DFT results

| compound | symmetry | functional | result |
|---|---|---|---|
| Sc2Ni2Zn | C2/c | r²SCAN | elastic modulus c11 167 GPa; elastic modulus c12 88.5 GPa; elastic modulus c13 83.7 GPa; elastic modulus c22 152 GPa; elastic modulus c23 89.0 GPa; elastic modulus c33 157 GPa |
| tetragonal Sc3Mg2Zr | P4/mmm | r²SCAN | elastic modulus c11 112 GPa; elastic modulus c12 11.7 GPa; elastic modulus c13 48.0 GPa; elastic modulus c33 70.6 GPa; elastic modulus c44 59.7 GPa; elastic modulus c66 18.9 GPa |
| Cu5AuGa2 | I4/mmm | r²SCAN | elastic modulus c11 200 GPa; elastic modulus c12 97.2 GPa; elastic modulus c13 143 GPa; elastic modulus c33 163 GPa; elastic modulus c44 76.1 GPa; elastic modulus c66 34.0 GPa |
| monoclinic AuRhSe4 | P2/m | r²SCAN | elastic modulus c46 -10.1 GPa |